* intermetallic ZrIrAl [Pnma]: HSE06 hybrid DFT average volume per atom 17.2 A^3/atom
* SrGeSe2 [Pmc2_1], holes in the valence band: r²SCAN+SOC (remark: The undoped crystal's own electrons and holes change the coefficient by 10 μV/K or more up to 10¹⁸ per cm³ at 900 K, and the second set's often at heavier doping and lower temperature too. Those values hang on the gap, and on giving electrons and holes the same relaxation time. r2SCAN usually makes a gap too narrow. HSE06 gives these bands a gap of 1.07 eV) maximum power factor divided by relaxation time at 300 K with a Seebeck coefficient magnitude of at least 100 μV/K 9.9 ×10¹⁰ W/(m K² s)
* hafnium titanium oxide (Hf3TiO8) [I-42m], O-site vacancy, most favourable growth environment for this defect, position 8i, (x, y, z) = (0.21, 0.21, 0.16): r²SCAN with HSE06 band edges formation energy with the Fermi level at midgap -0.86 eV
* SnSO4 [P-1], holes in the valence band: r²SCAN+SOC thermoelectric power (TEP) at 300 K with doping of 1e+18 per cubic centimetre 521 uV/K, thermoelectric power (TEP) at 300 K with doping of 1e+19 per cubic centimetre 324 uV/K, thermoelectric power (TEP) at 300 K with doping of 1e+20 per cubic centimetre 143 uV/K, thermoelectric power (TEP) at 300 K with doping of 1e+21 per cubic centimetre 36 uV/K
* Mn3O4 [I41/amd]: PBEsol+DMFT at 600 K with no U on the anions, paramagnetic, at long wavelengths DMFT refractive index n in the long-wavelength limit 2.17; vs measured: refractive index 2.46
* C10H16Cl5Cu3N4Se2 [C2/c]: r²SCAN+rVV10 energy separation between the two highest valence bands 0.00 eV
* K10PbHf3Mo12O48 [R-3]: r²SCAN+SOC spin-splitting energy ΔE (VB) 0.00 meV, linear-in-k valence-band spin-splitting parameter 0.00 eV Å, SOC-induced conduction-band spin splitting 0.00 meV, spin-splitting coefficient αCB 0.00 eV Å
* intermetallic SrMgPt2Sn [I-4m2]: r2SCAN meta-GGA platinum 5d occupation number per atom 9.3, occupied Pt 5d band center relative to the Fermi level -3.32 eV, tin 5s occupation number per atom 1.6, occupied Sn 5s band center relative to the Fermi level -7.83 eV, tin 5p occupation number per atom 3.2, occupied Sn 5p band center relative to the Fermi level -3.49 eV
* magnesium ruthenium gallium phosphide (Mg2Ru5GaP2) [P4/mbm]: r2SCAN meta-GGA CIELAB lightness L* 73, color coordinate a* -5, CIE b* 6, C* (CIELAB color) 8
* Pr6N3S4Br [Pnma], (101)-oriented surface, outermost layer Pr, subsurface Pr2NS2Br, from the bulk band edges: HSE06 hybrid DFT (remark: 4f levels left out) VBM depth below vacuum 5.25 eV
* triclinic Na4P4O12·4H2O: r²SCAN shifted to the HSE06 gap n at 589 nm along the indicatrix axis 40° from the crystallographic c axis 1.47, RI at 589 nm (vibration direction 35° from a) 1.48, index of refraction at 37° to the b-axis for a wavelength of 589 nm 1.50
* rubidium rhodium hydride (Rb3RhH6) [Fm-3m], uniaxial strain ε = -2.4% along [110]: MACE-MPA-0 (machine-learned potential) strain-induced change in total energy 0.966 meV/atom, tension-positive uniaxial stress -0.814 GPa
* intermetallic Ni4RuGa5 [P4/mmm]: r2SCAN meta-GGA mean Bader charge on nickel atoms -0.33 e, mean Bader charge on ruthenium atoms -0.64 e, mean Bader charge on gallium atoms 0.39 e
* cesium rubidium cadmium antimonide (CsRbCd2Sb2) [P4mm]: r²SCAN+rVV10 average volume per atom 34.9 A^3/atom
* bismuth indium tin sulfide (BiIn4SnS8) [R3m]: r²SCAN+rVV10 N_6s(EF) of Bi in states/(eV·Bi atom) 0.001, N_6p(EF) of Bi in states/(eV·Bi atom) 0.014, N_5s(EF) of In in states/(eV·In atom) 0.21, N_5p(EF) of In in states/(eV·In atom) 0.082, N_5s(EF) of Sn in states/(eV·Sn atom) 0.008, N_5p(EF) of Sn in states/(eV·Sn atom) 0.12
* hafnium zirconium oxide (HfZrO4) [Pc], La dopant on a Hf site next to a W dopant on a Hf site, ordered alloy: r2SCAN meta-GGA metastable trap level Et − Ev (2−/3−) 4.07 eV
* TiTaFeCoAs2 [Pmm2]: r2SCAN meta-GGA magnetic moment per atom 0.00 μB per atom
* MoPAs [Cmc2_1], (001) plane strained biaxially by -2.25%: r2SCAN meta-GGA wavenumber of the lowest-lying optical phonon at the Brillouin zone centre (negative if imaginary) 148.7 cm^-1
* CaHF [P4/nmm]: HSE06+BSE EB of the lowest-lying direct exciton 1.018 eV, reflectivity at 589 nm 8.905 %, refractive index at 589 nm 1.851
* ErCuPb [P63mc]: r2SCAN meta-GGA reflectivity for light of wavelength 450 nm 50 %, reflectivity for light of wavelength 550 nm 57 %, reflectivity for light of wavelength 633 nm 59 %, reflectivity for light of wavelength 650 nm 59 %
* intermetallic TiNi14Zn [P4/mmm]: r²SCAN+SOC spin magnetization μ₀M 0.52 T
* intermetallic Ca2Pd3Al [R-3m], (0001)-oriented surface, outermost layer Ca, subsurface 3 Pd: r2SCAN meta-GGA electron work function 2.30 eV
* calcium palladium zinc phosphide (Ca3Pd2Zn2P4) [P-3m1]: r2SCAN meta-GGA reflectivity for light of wavelength 450 nm 30 %, reflectivity for light of wavelength 550 nm 31 %, reflectivity for light of wavelength 633 nm 36 %, reflectivity for light of wavelength 650 nm 34 %
* Nb3AsP2 [Fdd2], (010) surface, 3.6 Å film: DFT (PBEsol) electron work function 4.31 eV
* glassy Ge0.46Se0.38In0.16: r²SCAN with HSE06's shift (remark: a learned potential made the glass; this method failed a lab check: Tauc gap, between like materials) calculated optical band gap (Tauc) 0.409 eV
* intermetallic Ba4Zn3Ga5 [P-6m2]: r2SCAN meta-GGA second-order elastic constant C11 68.4 GPa, second-order elastic constant C12 31.8 GPa, second-order elastic constant C13 20.5 GPa, second-order elastic constant C33 64.9 GPa, second-order elastic constant C44 18.5 GPa
* intermetallic Ca3Cu2Au9 [Immm]: r2SCAN meta-GGA absorption cross section per unit volume of a small sphere in water from 400 to 700 nm 26 μm²/μm³, absorption cross section per unit volume of a small sphere in water from 700 to 1350 nm 4.6 μm²/μm³
* Fe2TiGa [P4/mmm]: r2SCAN meta-GGA mean Bader charge on iron atoms -0.43 e, mean Bader charge on titanium atoms 1.24 e, mean Bader charge on gallium atoms -0.37 e
* barium yttrium nickel oxide (BaY2NiO5) [Immm]: r²SCAN+U magnetic moment per atom 0.00 μB per atom
* lithium zirconium oxide (Li6Zr2O7) [C2/c]: r2SCAN meta-GGA zirconium 4d occupation number per atom 1.9, Zr 4d-band center vs. VBM (occupied states) -2.84 eV, oxygen 2p occupation number per atom 5.2, O 2p-band center vs. VBM (occupied states) -1.67 eV
* hafnium niobium phosphide (HfNb2P) [I-4]: r2SCAN meta-GGA E_form -0.76 eV per atom
* SrYAuS3 [P21/m]: PET-OMAD-S (machine-learned potential) modulus of rigidity (Hill average) 22.79 GPa, isotropic Young's modulus in the Voigt–Reuss–Hill (VRH) scheme 60.07 GPa, maximum phonon frequency at Γ (simulation cell) 284.4 cm^-1, Hill-averaged Poisson ratio 0.318, longitudinal wave speed cL in a polycrystal 3.862 km s⁻¹, polycrystalline shear wave velocity 1.996 km s⁻¹